Calculated properties

DFT (r2SCAN) run on Sc4AuC2Sb (No. 187) finished: magnetisation = 0.058 T, spin polarisation at Fermi level = 17 %